PdPt3Ge2 (Pmc2_1)
functional: r2SCAN
unit-cell volume (12 atoms): 186.5 Å³

Nb5As6 (P6_3/mcm)
functional: PBEsol
cell volume (Z = 2): 400.5 Å³

Sn4AsSe6 (Cc)
functional: r2SCAN+rVV10
volume of the unit cell: 1244 Å³
number of formula units Z: 4
volume per atom: 28.27 Å³

TiZrN2 (P-6m2)
functional: PBEsol
cell volume (4 atoms): 42.15 Å³